Simulation summary

DFT-r2SCAN run on orthorhombic Pd3PtZn4 (space group Pmmm, no. 47) (remark: elastically unstable) finished: elastic constant (C11) = 257 GPa, elastic constant (C12) = 137 GPa, elastic constant (C13) = 136 GPa, elastic constant (C22) = 274 GPa, elastic constant (C23) = 84.8 GPa, elastic constant (C33) = 270 GPa
r2SCAN+U run on rhombohedral Eu2Mo2O7 (space group R-3m, no. 166) finished: elastic constant (C11) = 303 GPa, elastic constant (C12) = 115 GPa, elastic constant (C13) = 117 GPa, elastic constant (C33) = 319 GPa, elastic constant (C44) = 77.7 GPa, elastic constant (C14) = 1.6 GPa
r2SCAN+U run on tetragonal PbMn(SO4)2 (space group P43212, no. 96) finished: elastic constant (C11) = 125 GPa, elastic constant (C12) = 53.3 GPa, elastic constant (C13) = 35.8 GPa, elastic constant (C33) = 146 GPa, elastic constant (C44) = 19.6 GPa, elastic constant (C66) = 29.5 GPa
DFT-r2SCAN run on orthorhombic PdUSe3 (space group Pnma, no. 62) finished: elastic constant (C11) = 92.9 GPa, elastic constant (C12) = 69.4 GPa, elastic constant (C13) = 49.8 GPa, elastic constant (C22) = 136 GPa, elastic constant (C23) = 53.2 GPa, elastic constant (C33) = 76.2 GPa
r2SCAN+rVV10 run on Sr2CaSnS4 (space group P2/m) finished: elastic constant (C11) = 99.8 GPa, elastic constant (C12) = 30.4 GPa, elastic constant (C13) = 42.3 GPa, elastic constant (C22) = 101 GPa, elastic constant (C23) = 41.2 GPa, elastic constant (C33) = 93.4 GPa
DFT-r2SCAN run on monoclinic Ba3In2 (space group C2/c, no. 15) finished: elastic constant (C44) = 9.4 GPa, elastic constant (C55) = 13.6 GPa, elastic constant (C66) = 11.4 GPa, elastic constant (C15) = -8.5 GPa, elastic constant (C25) = 7.4 GPa, elastic constant (C35) = 0.1 GPa
r2SCAN+U run on trigonal CrW2O6 (space group P3, no. 143) finished: elastic constant (C15) = 1.7 GPa
r2SCAN+U run on cordylite-(Ce) NaBaCe2(CO3)4F finished: elastic constant (C11) = 161 GPa, elastic constant (C12) = 74.7 GPa, elastic constant (C13) = 45.6 GPa, elastic constant (C33) = 119 GPa, elastic constant (C44) = 23.7 GPa
r2SCAN+rVV10 run on C26H16N4O4 (space group P-1) finished: elastic constant (C44) = 9.5 GPa, elastic constant (C55) = 10.5 GPa, elastic constant (C66) = 9.5 GPa, elastic constant (C14) = 0.4 GPa, elastic constant (C15) = 5.3 GPa, elastic constant (C16) = -2.0 GPa
r2SCAN+rVV10 run on GeVTe4 (space group Cmc21) finished: elastic constant (C11) = 91.4 GPa, elastic constant (C12) = 15.5 GPa, elastic constant (C13) = 13.8 GPa, elastic constant (C22) = 27.8 GPa, elastic constant (C23) = 15.4 GPa, elastic constant (C33) = 81.5 GPa
DFT-r2SCAN run on Li2ZnGeO4 (space group Pc) finished: elastic constant (C11) = 158 GPa, elastic constant (C12) = 55.3 GPa, elastic constant (C13) = 53.2 GPa, elastic constant (C22) = 167 GPa, elastic constant (C23) = 69.3 GPa, elastic constant (C33) = 139 GPa
DFT-r2SCAN run on tetragonal Fe3Co (space group P4/nmm, no. 129) finished: elastic constant (C11) = 262 GPa, elastic constant (C12) = 157 GPa, elastic constant (C13) = 148 GPa, elastic constant (C33) = 260 GPa, elastic constant (C44) = 120 GPa, elastic constant (C66) = 121 GPa
DFT-r2SCAN run on orthorhombic Sc6Ru5Zn (space group Immm, no. 71) finished: elastic constant (C44) = 51.9 GPa, elastic constant (C55) = 74.2 GPa, elastic constant (C66) = 50.9 GPa
DFT-r2SCAN run on tetragonal TiTaRu2 (space group P4/mmm, no. 123) finished: elastic constant (C11) = 358 GPa, elastic constant (C12) = 165 GPa, elastic constant (C13) = 209 GPa, elastic constant (C33) = 342 GPa, elastic constant (C44) = 94.3 GPa, elastic constant (C66) = 97.3 GPa
r2SCAN+U run on monoclinic TiWO4 (space group P2/m, no. 10) finished: elastic constant (C46) = 2.2 GPa
DFT-r2SCAN run on monoclinic Y3ScMg6 (space group P21/m, no. 11) finished: elastic constant (C11) = 95.4 GPa, elastic constant (C12) = 24.6 GPa, elastic constant (C13) = 14.3 GPa, elastic constant (C22) = 92.9 GPa, elastic constant (C23) = 13.4 GPa, elastic constant (C33) = 103 GPa